Computed values

* intermetallic Co$_{7}$Ga (Fm$\bar{3}$m, #225): r²SCAN real dielectric function ε$_{1}$(633 nm) -11, optical dielectric constant (imaginary part, 633 nm) 19
* BaCa3Pd (Pm-3m): r²SCAN real dielectric function ε$_{1}$(633 nm) -5.1, optical dielectric constant (imaginary part, 633 nm) 8.1
* intermetallic Zr$_{2}$Ti$_{3}$Rh (R$\bar{3}$m, #166): r²SCAN real dielectric function ε$_{1}$(633 nm) -4.1, optical dielectric constant (imaginary part, 633 nm) 28
* intermetallic UPb$_{3}$ (Pm$\bar{3}$m, #221): r²SCAN real dielectric function ε$_{1}$(633 nm) -17, optical dielectric constant (imaginary part, 633 nm) 24